DFT results

| compound | symmetry | functional | powder SHG coefficient [pm/V] | largest second-harmonic generation d coefficient for all-parallel polarisations [pm/V] | refractive index n | Miller δ [pm/V] |
|---|---|---|---|---|---|---|
| In7GaP8 | F-43m | r²SCAN | 57.5 | 78.6 | 3.108 | 0.089 |